Computed values

Compound  Space group  System  Functional  Remark  Result
Al$_2$As$_4$Cu$_4$Ga$_2$MgO$_{20}$  P1  -  r2SCAN+U  -  computed energy gap for the semiconducting spin direction 1.90 eV
CdHg$_2$Se$_2$Te  Cmc2$_1$  hole transport  r2SCAN+SOC  The undoped crystal's own electrons and holes change the coefficient by 10 μV/K or more up to 10¹⁹ per cm³ at 300 K, up to 10²⁰ at 600 K and up to 10²⁰ at 900 K, and the second set's often at heavier doping and lower temperature too. Those values, of which some even have their sign reversed, hang on the gap, and on giving electrons and holes the same relaxation time. r2SCAN usually makes a gap too narrow. HSE06 gives these bands a gap of 0.29 eV  S (600 K, doping 1e+18 cm⁻³) -76 uV/K; S (600 K, doping 1e+19 cm⁻³) 29 uV/K; S (600 K, doping 1e+20 cm⁻³) 185 uV/K; S (600 K, doping 1e+21 cm⁻³) 74 uV/K
CrLiO$_4$Rb  P6$_3$  -  r2SCAN meta-GGA  signs depend on the cell's orientation  piezoelectric coefficient d$_{14}$ -1.1 pC/N; piezoelectric coefficient d$_{15}$ 4.2 pC/N; piezoelectric coefficient d$_{31}$ 4.4 pC/N; piezoelectric coefficient d$_{33}$ -6.3 pC/N
PdSiTi  Pnma  -  r2SCAN+SOC  The undoped crystal's own electrons and holes change the coefficient by 10 μV/K or more up to 10²¹ per cm³ at 300 K, up to 10²¹ at 600 K and up to 10²¹ at 900 K, and the second set's often at heavier doping and lower temperature too. Those values hang on the overlap, and on giving electrons and holes the same relaxation time. HSE06 gives these bands no gap  undoped thermopower at 300 K with ∇T along a 63 uV/K; undoped thermopower at 600 K with ∇T along a 51 uV/K; undoped thermopower at 900 K with ∇T along a 32 uV/K; intrinsic Seebeck coefficient along the b axis at 300 K 10 uV/K; intrinsic Seebeck coefficient along the b axis at 600 K 2 uV/K; intrinsic Seebeck coefficient along the b axis at 900 K 10 uV/K